Calculated properties

## Bi$_{2}$Sr$_{2}$O$_{7}$ (space group #12)
PBEsol results
cell volume: 425.7 Å³
number of atoms in the cell: 22